Simulation summary

1. stannite Cu2CdSnS4 (space group I-42m), holes: r2SCAN + SOC (remark: The undoped crystal's own electrons and holes change the coefficient by 10 μV/K or more up to 10¹⁸ per cm³ at 300 K, up to 10¹⁹ at 600 K and up to 10²⁰ at 900 K, and the second set's often at heavier doping and lower temperature too. Those values, of which some even have their sign reversed, hang on the gap, and on giving electrons and holes the same relaxation time. r2SCAN usually makes a gap too narrow. HSE06 gives these bands a gap of 1.07 eV) maximum power factor per unit relaxation time (PF/τ) at 300 K 16 ×10¹⁰ W/(m K² s), maximum power factor per unit relaxation time (PF/τ) at 600 K 44 ×10¹⁰ W/(m K² s), maximum power factor per unit relaxation time (PF/τ) at 900 K 69 ×10¹⁰ W/(m K² s)
2. orthorhombic NaNb3O8 (space group Ibam), mobile electrons: r2SCAN + SOC maximum power factor per unit relaxation time (PF/τ) at 300 K 8.3 ×10¹⁰ W/(m K² s), maximum power factor per unit relaxation time (PF/τ) at 600 K 18 ×10¹⁰ W/(m K² s), maximum power factor per unit relaxation time (PF/τ) at 900 K 26 ×10¹⁰ W/(m K² s)
3. monoclinic Zn3TeS2 (space group Cc), valence-band holes: r2SCAN + SOC maximum power factor per unit relaxation time (PF/τ) at 300 K 7.1 ×10¹⁰ W/(m K² s), maximum power factor per unit relaxation time (PF/τ) at 600 K 20 ×10¹⁰ W/(m K² s), maximum power factor per unit relaxation time (PF/τ) at 900 K 32 ×10¹⁰ W/(m K² s)
4. monoclinic CdCN3H6I3 (space group Cc), valence-band holes: r2SCAN + SOC maximum power factor per unit relaxation time (PF/τ) at 300 K 7.4 ×10¹⁰ W/(m K² s), maximum power factor per unit relaxation time (PF/τ) at 600 K 11 ×10¹⁰ W/(m K² s), maximum power factor per unit relaxation time (PF/τ) at 900 K 11 ×10¹⁰ W/(m K² s)
5. half-Heusler HfIrSb, mobile electrons: HSE06 + SOC largest ratio of power factor to scattering time at 300 K with a thermopower of at least 100 μV/K in magnitude 1.9 ×10¹⁰ W/(m K² s)
6. orthorhombic Zn2VN3 (space group Cmc21), mobile electrons: r2SCAN + SOC maximum power factor per unit relaxation time (PF/τ) at 300 K 3.7 ×10¹⁰ W/(m K² s), maximum power factor per unit relaxation time (PF/τ) at 600 K 9.5 ×10¹⁰ W/(m K² s), maximum power factor per unit relaxation time (PF/τ) at 900 K 16 ×10¹⁰ W/(m K² s)
7. Ca10(PO4)6Se (space group P-3), holes: r2SCAN + SOC (remark: The holes are so heavy that they may hop rather than move in bands, which the calculation assumes) maximum power factor per unit relaxation time (PF/τ) at 300 K 1.6 ×10¹⁰ W/(m K² s), maximum power factor per unit relaxation time (PF/τ) at 600 K 1.1 ×10¹⁰ W/(m K² s), maximum power factor per unit relaxation time (PF/τ) at 900 K 0.89 ×10¹⁰ W/(m K² s)
8. tetragonal Ba2AgScO4 (space group P4/mmm), mobile electrons: HSE06 + SOC maximum power factor per unit relaxation time (PF/τ) at 300 K 13 ×10¹⁰ W/(m K² s), maximum power factor per unit relaxation time (PF/τ) at 600 K 28 ×10¹⁰ W/(m K² s), maximum power factor per unit relaxation time (PF/τ) at 900 K 40 ×10¹⁰ W/(m K² s)
9. tetragonal InAlP2 (space group P-4m2), mobile electrons: r2SCAN + SOC largest ratio of power factor to scattering time at 300 K with a thermopower of at least 100 μV/K in magnitude 12 ×10¹⁰ W/(m K² s), largest ratio of power factor to scattering time at 600 K with a thermopower of at least 100 μV/K in magnitude 42 ×10¹⁰ W/(m K² s)
10. hexagonal Tl3AsO4 (space group P63), valence-band holes: HSE06 + SOC maximum power factor per unit relaxation time (PF/τ) at 300 K 14 ×10¹⁰ W/(m K² s), maximum power factor per unit relaxation time (PF/τ) at 600 K 24 ×10¹⁰ W/(m K² s), maximum power factor per unit relaxation time (PF/τ) at 900 K 31 ×10¹⁰ W/(m K² s)
11. La2Ni5C3 (space group P4/mbm), holes: r2SCAN + SOC (remark: The undoped crystal's own electrons and holes change the coefficient by 10 μV/K or more up to 10²¹ per cm³ at 300 K, up to 10²¹ at 600 K and up to 10²¹ at 900 K, and the second set's often at heavier doping and lower temperature too. Those values hang on the overlap, and on giving electrons and holes the same relaxation time. r2SCAN can close a real gap) maximum power factor per unit relaxation time (PF/τ) at 300 K 17 ×10¹⁰ W/(m K² s), maximum power factor per unit relaxation time (PF/τ) at 600 K 27 ×10¹⁰ W/(m K² s), maximum power factor per unit relaxation time (PF/τ) at 900 K 16 ×10¹⁰ W/(m K² s)
12. ZrTi2Ni4As4 (space group Pm), holes: r2SCAN + SOC (remark: The undoped crystal's own electrons and holes change the coefficient by 10 μV/K or more up to 10²¹ per cm³ at 300 K, up to 10²¹ at 600 K and up to 10²¹ at 900 K, and the second set's often at heavier doping and lower temperature too. Those values, of which some even have their sign reversed, hang on the overlap, and on giving electrons and holes the same relaxation time. r2SCAN can close a real gap. HSE06 gives these bands no gap) maximum power factor per unit relaxation time (PF/τ) at 300 K 1.7 ×10¹⁰ W/(m K² s), maximum power factor per unit relaxation time (PF/τ) at 600 K 1.5 ×10¹⁰ W/(m K² s), maximum power factor per unit relaxation time (PF/τ) at 900 K 0.60 ×10¹⁰ W/(m K² s)
13. monoclinic BaAg2SnSe2S2 (space group C2), valence-band holes: r2SCAN + SOC (remark: The undoped crystal's own electrons and holes change the coefficient by 10 μV/K or more up to 10¹⁸ per cm³ at 900 K, and the second set's often at heavier doping and lower temperature too. Those values hang on the gap, and on giving electrons and holes the same relaxation time. r2SCAN usually makes a gap too narrow. HSE06 gives these bands a gap of 1.10 eV) maximum power factor per unit relaxation time (PF/τ) at 300 K 2.9 ×10¹⁰ W/(m K² s), maximum power factor per unit relaxation time (PF/τ) at 600 K 7.9 ×10¹⁰ W/(m K² s), maximum power factor per unit relaxation time (PF/τ) at 900 K 14 ×10¹⁰ W/(m K² s)
14. LiY(BH4)4 (space group P-42m), electrons: HSE06 + SOC maximum power factor per unit relaxation time (PF/τ) at 300 K 11 ×10¹⁰ W/(m K² s), maximum power factor per unit relaxation time (PF/τ) at 600 K 22 ×10¹⁰ W/(m K² s), maximum power factor per unit relaxation time (PF/τ) at 900 K 31 ×10¹⁰ W/(m K² s)
15. tetragonal Be5Te3Se2 (space group I-4m2), valence-band holes: HSE06 + SOC maximum power factor per unit relaxation time (PF/τ) at 300 K 4.3 ×10¹⁰ W/(m K² s), maximum power factor per unit relaxation time (PF/τ) at 600 K 15 ×10¹⁰ W/(m K² s), maximum power factor per unit relaxation time (PF/τ) at 900 K 27 ×10¹⁰ W/(m K² s)
16. HfZr2Pt4Sb4 (space group I-42m), electrons: r2SCAN + SOC (remark: The undoped crystal's own electrons and holes change the coefficient by 10 μV/K or more up to 10¹⁸ per cm³ at 900 K, and the second set's often at heavier doping and lower temperature too. Those values hang on the gap, and on giving electrons and holes the same relaxation time. HSE06 gives these bands a gap of 1.15 eV) largest ratio of power factor to scattering time at 300 K with a thermopower of at least 100 μV/K in magnitude 2.6 ×10¹⁰ W/(m K² s), largest ratio of power factor to scattering time at 600 K with a thermopower of at least 100 μV/K in magnitude 27 ×10¹⁰ W/(m K² s)
17. rhombohedral Ba3La4O9 (space group R3), mobile electrons: HSE06 + SOC maximum power factor per unit relaxation time (PF/τ) at 300 K 2.9 ×10¹⁰ W/(m K² s), maximum power factor per unit relaxation time (PF/τ) at 600 K 6.9 ×10¹⁰ W/(m K² s), maximum power factor per unit relaxation time (PF/τ) at 900 K 9.1 ×10¹⁰ W/(m K² s)
18. rhombohedral Y3Ag3SnS8 (space group R-3m), valence-band holes: r2SCAN + SOC (remark: The undoped crystal's own electrons and holes change the coefficient by 10 μV/K or more up to 10¹⁹ per cm³ at 600 K and up to 10²⁰ at 900 K, and the second set's often at heavier doping and lower temperature too. Those values, of which some even have their sign reversed, hang on the gap, and on giving electrons and holes the same relaxation time. r2SCAN usually makes a gap too narrow. HSE06 gives these bands a gap of 1.05 eV) maximum power factor per unit relaxation time (PF/τ) at 300 K 19 ×10¹⁰ W/(m K² s), maximum power factor per unit relaxation time (PF/τ) at 600 K 39 ×10¹⁰ W/(m K² s), maximum power factor per unit relaxation time (PF/τ) at 900 K 60 ×10¹⁰ W/(m K² s)
19. Ba3SrSi2O8 (space group P-3m1), electrons: r2SCAN + SOC maximum power factor per unit relaxation time (PF/τ) at 300 K 14 ×10¹⁰ W/(m K² s), maximum power factor per unit relaxation time (PF/τ) at 600 K 35 ×10¹⁰ W/(m K² s), maximum power factor per unit relaxation time (PF/τ) at 900 K 56 ×10¹⁰ W/(m K² s)
20. tetragonal ZnIn2SnP4 (space group I-42m), valence-band holes: r2SCAN + SOC maximum power factor per unit relaxation time (PF/τ) at 300 K 14 ×10¹⁰ W/(m K² s), maximum power factor per unit relaxation time (PF/τ) at 600 K 42 ×10¹⁰ W/(m K² s), maximum power factor per unit relaxation time (PF/τ) at 900 K 75 ×10¹⁰ W/(m K² s)
21. orthorhombic Mg2CdTeSe2 (space group Cmc21), mobile electrons: r2SCAN + SOC maximum power factor per unit relaxation time (PF/τ) at 300 K 1.8 ×10¹⁰ W/(m K² s), maximum power factor per unit relaxation time (PF/τ) at 600 K 4.8 ×10¹⁰ W/(m K² s), maximum power factor per unit relaxation time (PF/τ) at 900 K 8.5 ×10¹⁰ W/(m K² s)
22. rhombohedral Zn4Se3S (space group R3m), mobile electrons: r2SCAN + SOC maximum power factor per unit relaxation time (PF/τ) at 300 K 1.5 ×10¹⁰ W/(m K² s), maximum power factor per unit relaxation time (PF/τ) at 600 K 4.2 ×10¹⁰ W/(m K² s), maximum power factor per unit relaxation time (PF/τ) at 900 K 7.4 ×10¹⁰ W/(m K² s)
23. orthorhombic SrLaAl3O7 (space group Cmm2), mobile electrons: r2SCAN + SOC maximum power factor per unit relaxation time (PF/τ) at 300 K 2.8 ×10¹⁰ W/(m K² s), maximum power factor per unit relaxation time (PF/τ) at 600 K 6.8 ×10¹⁰ W/(m K² s), maximum power factor per unit relaxation time (PF/τ) at 900 K 8.9 ×10¹⁰ W/(m K² s)
24. SrGeWO6 (space group P312), electrons: HSE06 + SOC maximum power factor per unit relaxation time (PF/τ) at 300 K 5.8 ×10¹⁰ W/(m K² s), maximum power factor per unit relaxation time (PF/τ) at 600 K 15 ×10¹⁰ W/(m K² s), maximum power factor per unit relaxation time (PF/τ) at 900 K 23 ×10¹⁰ W/(m K² s)